DFT results

| Formula | Symmetry | Functional | Result |
|---|---|---|---|
| triclinic C42H30N2O2 | P-1 | r2SCAN+rVV10 | electron DOS mass m_de 4.5 m_0; CB effective density of states at room temperature 2.4e+20 per cm³; E_CB2 − E_CB1 1.58 eV; hole eff. mass 7.7 m_0; DOS effective mass m*_DOS (holes) 5.6 m_0; effective density of states in the valence band at room temperature 3.3e+20 per cm³ |
| rhombohedral Cs3Na3PbBr8 | R-3m | r2SCAN+rVV10 | electron DOS mass m_de 0.92 m_0; CB effective density of states at room temperature 2.2e+19 per cm³; E_CB2 − E_CB1 0.44 eV; hole eff. mass 2.9 m_0; DOS effective mass m*_DOS (holes) 7.7 m_0; effective density of states in the valence band at room temperature 5.4e+20 per cm³ |
| Mg6TiO8 | Fm-3m | r2SCAN | electron DOS mass m_de 13 m_0; CB effective density of states at room temperature 1.1e+21 per cm³; E_CB2 − E_CB1 0.00 eV; hole eff. mass 2.9 m_0; DOS effective mass m*_DOS (holes) 13 m_0; effective density of states in the valence band at room temperature 1.1e+21 per cm³ |
| monoclinic RbCO2N4 | C2/c | r2SCAN | electron DOS mass m_de 11 m_0; CB effective density of states at room temperature 9e+20 per cm³; E_CB2 − E_CB1 0.08 eV; hole eff. mass 21 m_0; DOS effective mass m*_DOS (holes) 21 m_0; effective density of states in the valence band at room temperature 2.4e+21 per cm³ |
| triclinic SrAg2RuCl8 | P-1 | r2SCAN+rVV10 | electron DOS mass m_de 7.5 m_0; CB effective density of states at room temperature 5.2e+20 per cm³; energy difference from the first conduction band to the next with the same spin 0.11 eV; hole eff. mass 8.5 m_0; DOS effective mass m*_DOS (holes) 9.1 m_0; effective density of states in the valence band at room temperature 6.9e+20 per cm³ |
| Y2CuPdO6 | P21/c | r2SCAN | electron DOS mass m_de 4.0 m_0; CB effective density of states at room temperature 2e+20 per cm³; energy difference from the first conduction band to the next with the same spin 0.00 eV; energy separation to the opposite-spin conduction band minimum 0.93 eV; hole eff. mass 1.1 m_0; DOS effective mass m*_DOS (holes) 2.1 m_0 |
| orthorhombic C12H12NaO12Yb | C222_1 | r2SCAN+rVV10 | electron DOS mass m_de 20 m_0; CB effective density of states at room temperature 2.2e+21 per cm³; energy difference from the first conduction band to the next with the same spin 0.00 eV; energy separation to the opposite-spin conduction band minimum 2.43 eV; hole eff. mass 3.0 m_0; intralayer hole effective mass 2.0 m_0 |
| RaSr3F8 | Pm-3m | r2SCAN | electron DOS mass m_de 0.52 m_0; CB effective density of states at room temperature 9.5e+18 per cm³; E_CB2 − E_CB1 0.79 eV; hole eff. mass 2.8 m_0; DOS effective mass m*_DOS (holes) 5.7 m_0; effective density of states in the valence band at room temperature 3.4e+20 per cm³ |
| natisite-type lithium titanosilicate | - | r2SCAN | electron DOS mass m_de 4.9 m_0; CB effective density of states at room temperature 2.7e+20 per cm³; E_CB2 − E_CB1 0.00 eV; hole eff. mass 1.6 m_0; DOS effective mass m*_DOS (holes) 1.7 m_0; effective density of states in the valence band at room temperature 5.5e+19 per cm³ |
| tetragonal K3BeH5 | I4/mcm | r2SCAN | electron DOS mass m_de 2.3 m_0; CB effective density of states at room temperature 8.7e+19 per cm³; E_CB2 − E_CB1 0.00 eV; hole eff. mass 1.7 m_0; DOS effective mass m*_DOS (holes) 1.6 m_0; effective density of states in the valence band at room temperature 5.3e+19 per cm³ |
| monoclinic CsAlPo2 | C2/c | r2SCAN+rVV10 | electron DOS mass m_de 1.3 m_0; CB effective density of states at room temperature 3.7e+19 per cm³; E_CB2 − E_CB1 0.41 eV; hole eff. mass 0.72 m_0; DOS effective mass m*_DOS (holes) 1.1 m_0; effective density of states in the valence band at room temperature 2.9e+19 per cm³ |
| Rb2LiBaCl5 | Cmc21 | r2SCAN+rVV10 | electron DOS mass m_de 0.53 m_0; CB effective density of states at room temperature 9.6e+18 per cm³; E_CB2 − E_CB1 0.18 eV; hole eff. mass 3.2 m_0; DOS effective mass m*_DOS (holes) 3.2 m_0; effective density of states in the valence band at room temperature 1.4e+20 per cm³ |
| SD-Li2PO2N | - | r2SCAN | electron DOS mass m_de 0.59 m_0; CB effective density of states at room temperature 1.1e+19 per cm³; E_CB2 − E_CB1 0.99 eV; hole eff. mass 11 m_0; DOS effective mass m*_DOS (holes) 15 m_0; effective density of states in the valence band at room temperature 1.4e+21 per cm³ |
| monoclinic Na3CeI6 | C2 | r2SCAN+U | electron DOS mass m_de 28 m_0; CB effective density of states at room temperature 3.7e+21 per cm³; energy difference from the first conduction band to the next with the same spin 0.00 eV; energy separation to the opposite-spin conduction band minimum 0.88 eV; DOS effective mass m*_DOS (holes) 21 m_0; effective density of states in the valence band at room temperature 2.4e+21 per cm³ |
| monoclinic Tl6ICl5 | C2/m | r2SCAN+rVV10 | electron DOS mass m_de 0.50 m_0; CB effective density of states at room temperature 8.8e+18 per cm³; E_CB2 − E_CB1 0.74 eV; hole eff. mass 0.48 m_0; DOS effective mass m*_DOS (holes) 0.63 m_0; effective density of states in the valence band at room temperature 1.2e+19 per cm³ |
| triclinic C15H15ClN2O3 | P-1 | r2SCAN+rVV10 | electron DOS mass m_de 4.8 m_0; CB effective density of states at room temperature 2.6e+20 per cm³; E_CB2 − E_CB1 0.08 eV; hole eff. mass 5.3 m_0; DOS effective mass m*_DOS (holes) 5.4 m_0; effective density of states in the valence band at room temperature 3.2e+20 per cm³ |